r2SCAN+rVV10 run on AcSbS3 (space group P212121) finished: enthalpy of formation = -1.46 eV atom⁻¹
DFT-PBEsol run on Ga6AlN2As5 (space group Cm) finished: enthalpy of formation = -0.25 eV atom⁻¹
DFT-r2SCAN run on Ti2MnSb3 (space group P63/mmc) finished: enthalpy of formation = -0.46 eV atom⁻¹
DFT-r2SCAN run on Na2AgF4 (space group P21/c) finished: enthalpy of formation = -2.27 eV atom⁻¹
r2SCAN+rVV10 run on MnZnS2 (space group P-4m2) finished: enthalpy of formation = -0.90 eV atom⁻¹
r2SCAN+rVV10 run on (NH4)3Ta2(NH)3Cl7 (space group Cmcm) finished: enthalpy of formation = -0.81 eV atom⁻¹
DFT-r2SCAN run on Pt7Bi (space group Fm-3m) finished: enthalpy of formation = 0.00 eV atom⁻¹
WC run on Pt5NiZn4 (space group P4/mmm) finished: enthalpy of formation = -0.45 eV atom⁻¹
DFT-r2SCAN run on K3Zn2F8 (space group R-3m) finished: enthalpy of formation = -2.54 eV atom⁻¹
DFT-r2SCAN run on Sc3Fe2Si3 (space group Cmcm) finished: enthalpy of formation = -0.68 eV atom⁻¹
RPA@r2SCAN run on LiAl2TaO6 (space group R-3) finished: enthalpy of formation = -3.01 eV atom⁻¹
revPBE+D3 run on cryolite (Na3AlF6) finished: enthalpy of formation = -3.12 eV atom⁻¹ [experiment: formation enthalpy = -3309.5 kJ/mol (α, 298 K)]
r2SCAN+rVV10 run on CdSnAs2 (space group Pbam) finished: enthalpy of formation = -0.12 eV atom⁻¹ [experiment: CdSnAs2 (I-42d): formation enthalpy = -60.7 kJ/mol, or -0.157 eV/atom]
DFT-r2SCAN run on Co5Rh2 (space group C2/c) finished: enthalpy of formation = 0.02 eV atom⁻¹
r2SCAN+rVV10 run on BiVWO7 (space group P-1) finished: enthalpy of formation = -2.20 eV atom⁻¹
DFT-r2SCAN run on Ca2CeO4 (space group Pbam) finished: enthalpy of formation = -3.39 eV atom⁻¹
DFT-PBEsol run on PtGeSi (space group F-43m) finished: enthalpy of formation = -0.06 eV atom⁻¹
DFT-r2SCAN run on LaPt3Si (space group P4mm) finished: enthalpy of formation = -1.18 eV atom⁻¹
DFT-r2SCAN run on ScZr2B6 (space group P6/mmm) finished: enthalpy of formation = -1.02 eV atom⁻¹
DFT-r2SCAN run on ZnAlSbS (space group R3m) finished: enthalpy of formation = -0.54 eV atom⁻¹
DFT-r2SCAN run on CdTa(BF4)F6 (space group P21/c) finished: enthalpy of formation = -3.16 eV atom⁻¹
DFT-r2SCAN run on La3Zn2Sn (space group P-3m1) finished: enthalpy of formation = -0.51 eV atom⁻¹
WC run on K2NaAuF6 (space group Fm-3m) (remark: doubtful: it includes the strain energy of another functional's geometry) finished: enthalpy of formation = -1.98 eV atom⁻¹
DFT-PBEsol run on CrRh (space group P4/mmm) finished: enthalpy of formation = -0.05 eV atom⁻¹